* Pd3Al (P63/mmc): r²SCAN unit cell volume (8 atoms) 116.3 Å³
* MoPbF<sub>6</sub> (R-3): r²SCAN (remark: doubtful: it relaxed to a cell whose proportions differ from the given one's by over 8%) unit cell volume (hexagonal axes) 402.1 Å³, number of atoms in the cell 24, volume per atom 16.75 Å³